Calculated properties

With r2SCAN, we obtain for InYbZn (P63/mmc) a volume of 22.6 Å³/atom.
Calculations on Ir2PtBe (P4mm) with r2SCAN (remark: the magnetic order is undecided) yield a magnetic moment of 0.00 μB/atom.
With PBEsol, we obtain for B2Cl2ScTi (P3m1) a magnetic moment of 0.00 μB/atom.
When Pd (Fm-3m) is measured, the shear modulus is 48.1 GPa (293 K), the Young's modulus is 112 GPa (in tension), the C11 is 234 GPa and the C12 is 176.1 GPa (0 K, adiabatic). With PBEsol, we obtain for Pd a density of states within about 0.2 eV of the Fermi level of 2.121 states/eV per atom, a mean Fermi velocity of 2.953 10⁵ m/s, a shear modulus (Hill average) of 53.05 GPa, a Young's modulus (Hill average) of 146.4 GPa, an elastic constant C11 of 244.9 GPa and an elastic constant C12 of 182.8 GPa.
With PBE, we obtain for Cl2Eu9N2O6 (R-3m) a largest atomic moment of 6.60 μB, a magnetisation of 2.02 T, a size of the spin polarisation at Fermi level of 98 % and a lead of parallel spins over the best other order of 0.0 meV per magnetic atom.
Calculations on CoO5V2 (C2/c) with r²SCAN+U yield a density of 4.14 g/cm³.
Calculations on CaNi2P2Sr (Aea2) with r2SCAN yield a formation energy of -0.99 eV/atom.
When PdTe2 (P-3m1) is measured, a = 4.037, c = 5.132 Å (merenskyite) and the density is 8.3 g/cm³ (Cd(OH)2 (C6) type, single crystal, X-ray density). With PBEsol, we obtain for PdTe2 (P-3m1) a lattice constant a of 4.039 Å, a lattice constant c of 5.074 Å, a density of 8.377 g/cm³, a mean distance to the nearest neighbour of 2.697 Å, a shortest distance from Pd to its first shell of neighbours of 2.697 Å and a longest distance from Pd to its first shell of neighbours of 2.697 Å.
Calculations on AlF7Ge (Imma) (temperature: 300) with r2SCAN yield a share of the heat-carrying phonons' scattering that is by four-phonon collisions at 300 K by the Boltzmann equation in r2SCAN of 29 % and a free path beyond which half of the heat is carried at 300 K by the Boltzmann equation in r2SCAN of 10.6 nm.
Calculations on Ce2N2S (P63/mmc) (temperature: 300) with Boltzmann equation in PET-OMat, on a structure that the potential relaxed and DFT didn't yield a mean lattice thermal conductivity at 300 K by the Boltzmann equation in a learned potential of 9.70 W/(m K), a lattice thermal conductivity in its best direction at 300 K by the Boltzmann equation in a learned potential of 11.64 W/(m K), a lattice thermal conductivity in its worst direction at 300 K by the Boltzmann equation in a learned potential of 5.83 W/(m K), a ratio of the best direction's lattice thermal conductivity to the worst's at 300 K by the Boltzmann equation in a learned potential of 2.00, a mean lattice thermal conductivity with one isotope of each element at 300 K by the Boltzmann equation in a learned potential of 9.75 W/(m K) and a mean width of the phonons, as a share of their frequency, at 300 K by the Boltzmann equation in a learned potential of 1.5 %.
With PBEsol, we obtain for CuRuTi2 (P4mm) a lattice constant a of 3.137 Å, a lattice constant c of 5.716 Å, a density of 7.684 g/cm³ and a mean distance to the nearest neighbour of 2.561 Å.
Calculations on NaS4ScZn2 (P-3m1) with r2SCAN yield a density of 3.40 g/cm³ and a cohesive energy of 3.94 eV/atom.